- Li2SO4·H2O (space group P21): r2SCAN+rVV10 unit cell volume (20 atoms) 198.0 Å³
- HfSe2 (space group P63mc): optB88-vdW volume of the unit cell 154.9 Å³, number of atoms in the cell 6
- Al2B4N5As (space group Cm): rVV10 conventional cell volume 310.5 Å³, number of atoms in the cell 24
- NaBiS2 (sodium bismuth sulfide) (space group Fd-3m): r²SCAN volume of the conventional unit cell (Z = 16) 1528 Å³, volume per atom 23.88 Å³
- Mn2P (manganese phosphide) (space group Pnma): r²SCAN unit cell volume 143.9 Å³, number of atoms in the cell 12
- K2NaZnF6 (space group Fm-3m): PBEsol unit-cell volume 570.1 Å³, number of formula units Z 4
- Fe-Co-Pt compound FeCo2Pt (space group Cm): EAM (force field) unit-cell volume 283.6 Å³, number of atoms in the cell 24
- LiAgIn2S4 (lithium silver indium sulfide) (space group I-4): r²SCAN unit cell volume 379.8 Å³, number of atoms in the cell 16